CaO2(001) deposited on MgSe2(100) by r2SCAN+rVV10 with HSE06 band edges => valence band offset (film relative to the substrate) -0.47 eV, conduction band offset (film relative to the substrate) 1.97 eV
RuAl(110) on MgCO3(10−14) (calcite structure) by r2SCAN+rVV10 (remark: this method failed its lab check) => interface separation energy 0.55 J/m^2, W_adh (upper limit 2 × metal surface energy) 0.55 J/m^2, equilibrium contact angle 143 degrees
Cs3H2F (space group P-3m1) by G0W0+BSE => EB of the lowest-lying direct exciton 1.116 eV, photon energy of the first optically allowed exciton resonance 3.917 eV, threshold energy for strong absorption (10 per micrometer) 3.752 eV, R(589 nm) 7.272 %, n at 589 nm 1.738
Cd1 O3 Sr2 (space group No. 139) by MS2 (remark: doubtful: it includes the strain energy of another functional's geometry) => formation energy per atom -2.17 eV/atom